Calculated properties

r2SCAN run on Mg₄NiBi in C2/c, monoclinic finished: quadrupole coupling size (Bi) = 153 MHz, highest NQR line (Bi) = 23.5 MHz
r2SCAN run on CuHg2GaS4 in I-4 finished: quadrupole coupling size (Ga) = 2.91 MHz, highest NQR line (Ga) = 1.46 MHz, field gradient Vzz (S) = 4.55 ×10²¹ V/m², field gradient's asymmetry (S) = 0.95, quadrupole coupling size (S) = 7.63 MHz, highest NQR line (S) = 4.35 MHz
r2SCAN+rVV10 run on LaBiSb₂ in P4/mmm, tetragonal finished: quadrupole coupling size (Bi) = 375 MHz, highest NQR line (Bi) = 62.5 MHz, field gradient Vzz (Sb) = 38.3 ×10²¹ V/m², field gradient's asymmetry (Sb) = 0.23, quadrupole coupling size (Sb) = 503 MHz, highest NQR line (Sb) = 149 MHz
r2SCAN+rVV10 run on CsSrCuI₄ in P2₁/m, monoclinic finished: quadrupole coupling size (Sr) = 29.1 MHz, highest NQR line (Sr) = 4.62 MHz, field gradient Vzz (Cu) = 0.53 ×10²¹ V/m², field gradient's asymmetry (Cu) = 0.93, quadrupole coupling size (Cu) = 2.85 MHz, highest NQR line (Cu) = 1.62 MHz